DFT results

According to rSCAN, trigonal Sn3WSe8 (space group #164) (remark: doubtful: it includes the strain energy of another functional's geometry) has a mixing enthalpy with respect to P-3m1 SnSe2 and P-3m1 WSe2 of 44.53 meV/atom.